First-principles data

Al1 Cu1 W1 (P3112, No. 151) by r²SCAN -> volume of the unit cell (9 atoms) 127.9 Å³